Formula & Space group & Method & Permittivity at 633 nm (ε1) & Permittivity at 633 nm (ε2) \\
\hline
Cu3Au2 & C2/m & r²SCAN & -9.7 & 9.0 \\
Hg4Br & C2/m & r²SCAN+rVV10 & 5.9 & 12 \\